* a-Ge36S50Se14: r2SCAN+rVV10 (remark: a learned potential made the glass) average Born effective charge of Ge 2.48 e, average Born effective charge of S -1.46 e, average Born effective charge of Se -1.20 e